Computed values

DFT (r2SCAN) run on Nb2V5W2 (P-1) finished: calculated Eg^SOC = 0.00 eV
DFT (r2SCAN) run on PtCu4Zn4 (I4/mmm) finished: calculated Eg^SOC = 0.00 eV
DFT (r2SCAN) run on RbNa6Hg4 (P-6m2) finished: calculated Eg^SOC = 0.00 eV
DFT (r2SCAN) run on NpCuPO (P4/nmm) finished: calculated Eg^SOC = 0.00 eV